DFT results

HLiO4S (#14), electrons in the conduction band
functional: HSE06+SOC
S at carrier concentration 1e+18 cm⁻³ and T = 300 K: -427 uV/K
S at carrier concentration 1e+19 cm⁻³ and T = 300 K: -234 uV/K
S at carrier concentration 1e+20 cm⁻³ and T = 300 K: -80 uV/K

ordered Mg0.5Cd0.5O (#123)
functional: DFT (PBEsol)
Voigt–Reuss–Hill shear modulus: 70.57 GPa
aggregate Young's modulus Y (VRH): 183.1 GPa
elastic constant C11: 250.2 GPa
elastic constant C12: 96.92 GPa
elastic constant C13: 105.4 GPa

Na3Tl2NiO6 (C2/m)
functional: r²SCAN+U
E_above_hull: 51 meV per atom
ρ: 7.13 g/cc
ΔHf (incl. SOC): -1.245 eV/atom

Rb2SrV4O12 (P4/nbm)
functional: HSE06 hybrid DFT
computed energy gap: 4.41 eV

Al5As3P4Sb2 (#160)
functional: DFT (PBEsol)
density of states within about 0.4 eV of the Fermi energy: 0.322 states/eV per atom

As4Cs6Re (#186)
functional: r²SCAN+rVV10
average volume per atom: 41.4 Å^3/atom

Ga2Pd2ScZn (#164)
functional: r2SCAN meta-GGA
N(EF): 0.45 per eV per atom

CaCuNi4 (#187)
functional: r2SCAN meta-GGA
mean interband ε″ (800–2500 nm): 39

Ag6Ca12Sr (#204)
functional: r2SCAN meta-GGA
incompressibility: 23 GPa

Al2Ca2Hf2O9 (#60), N_O center, 4c (0, 0.48, 0.25)
functional: DD-RSH-CAM
(+/0) defect level above the top of the valence band: 3.01 eV
(+/0) defect level below the bottom of the conduction band: 5.48 eV
(0/−) defect level above the top of the valence band: 3.89 eV
(0/−) defect level below the bottom of the conduction band: 4.61 eV

CrZn4 (I4/m)
functional: r2SCAN meta-GGA
enthalpy of formation: 0.03 eV/atom

Zr3Mn2Si3 (Cmcm)
functional: r2SCAN meta-GGA
average Bader volume of Zr: 15.3 Å3
average Bader volume of Mn: 13.7 Å3
average Bader volume of Si: 20.0 Å3

amorphous W50B40Ta10
functional: r2SCAN meta-GGA
remark: a learned potential made the glass; not converged
thermopower S at room temperature: -2.6 uV/K

Ag9In4 (#215)
functional: r2SCAN meta-GGA
real permittivity ε′ at 633 nm: -24
imaginary part of the relative permittivity at 633 nm: 19

LaScO3/SrHf0.5Ti0.5O3 on PrScO3(001)
functional: a dielectric-dependent hybrid+SOC
remark: this method failed a lab check: barrier for electrons
conduction band offset of SrHf0.5Ti0.5O3 with respect to LaScO3: -1.668 eV

tetragonal Mg2NF (001) contacted by cubic MgAg (100)
functional: r²SCAN+rVV10 with HSE06 band edges
remark: this method failed a lab check: a barrier's change between two metals on one substrate
electron injection barrier: 1.90 eV
hole injection barrier: 1.77 eV

amorphous SiO2, C on Si's site
functional: HSE06 hybrid DFT
remark: this method missed its lab check; a learned potential made the glass; HSE06 spreads holes too much in silica; often inside a band
standard deviation of the site distribution of vertical levels for the -1 to -2 transition, referenced to the valence band top: 0.12 eV

ordered Hf0.5Zr0.5O2 (#4), B_Zr center
functional: HSE06 hybrid DFT
(3+/+) defect level above the top of the valence band: 1.26 eV
(3+/+) defect level below the bottom of the conduction band: 4.48 eV
(+/−) defect level above the top of the valence band: 1.42 eV
(+/−) defect level below the bottom of the conduction band: 4.31 eV

PbBPO5 (P3121), electrons
functional: HSE06+SOC
S at carrier concentration 1e+18 cm⁻³ and T = 600 K: -709 uV/K
S at carrier concentration 1e+19 cm⁻³ and T = 600 K: -511 uV/K
S at carrier concentration 1e+20 cm⁻³ and T = 600 K: -314 uV/K
S at carrier concentration 1e+21 cm⁻³ and T = 600 K: -128 uV/K

Al2GaIn3N6 (#156)
functional: SCAN0
computed minimum vertical band gap: 2.451 eV

film of Ta0.8Ti0.2O2.4 on Si
functional: dielectric-dependent PBE0
remark: a learned potential made the glass; this method failed its lab check
computed electronic band gap of the insulating layer: 5.441 eV

CaMgAg (Pnma)
functional: r2SCAN meta-GGA
average volume per atom: 24.8 Å^3/atom

Hg2ZnO3 (Cmc21), electrons
functional: r²SCAN+SOC
remark: The undoped crystal's own electrons and holes change the coefficient by 10 μV/K or more up to 10¹⁹ per cm³ at 300 K, up to 10²⁰ at 600 K and up to 10²⁰ at 900 K, and the second set's often at heavier doping and lower temperature too. Those values hang on the gap, and on giving electrons and holes the same relaxation time. r2SCAN usually makes a gap too narrow. HSE06 gives these bands a gap of 0.08 eV
maximum PF/τ at room temperature: 4.5 ×10¹⁰ W/(m K² s)
maximum PF/τ at 600 K: 8.1 ×10¹⁰ W/(m K² s)
maximum PF/τ at 900 K: 12 ×10¹⁰ W/(m K² s)

Au3TaTe4 (#215)
functional: r²SCAN+rVV10
ρ: 8.85 g/cc
energy relative to competing phases: 4 meV per atom
cohesive energy: 3.87 eV/atom

GaO (#44)
functional: r²SCAN shifted to the HSE06 gap
refractive index n along [100] at λ = 589 nm: 2.03
refractive index along the b axis at 589 nm: 2.18
refractive index along the c axis at 589 nm: 1.92

O4VZr (#13)
functional: r²SCAN+U
modulus of rigidity (G): 100 GPa
tensile modulus: 262 GPa

L21 GaNi2Ta
functional: r2SCAN meta-GGA
modulus of rigidity (G): 51 GPa
tensile modulus: 142 GPa

CMn2Zn (#160)
functional: r2SCAN meta-GGA
worst-axis resistivity scaling figure of merit ρ0 × λ: 30.7 ×10⁻¹⁶ Ω m²

IrSm4Tl (#216)
functional: r²SCAN with the coupling to phonons
electronic specific heat coefficient γ calculated with r2SCAN: 16.89 mJ/(mol K²)

CoGa3GeY(111) (#63), non-spin-polarized
functional: r2SCAN meta-GGA
workfunction: 3.86 eV

CoO6Sr2Ta (#225), F_O center
functional: r²SCAN with HSE06 band edges
luminescence band width at room temperature for capture of a hole by the defect with charge 0: 0.61 eV

chalcopyrite AgInTe2, (100) in-plane biaxial strain of -2.4%, no out-of-plane cell relaxation
functional: r²SCAN+SOC
E_strained − E_unstrained: 11.52 meV per atom
avg. in-plane stress (+ = tension): -2.384 GPa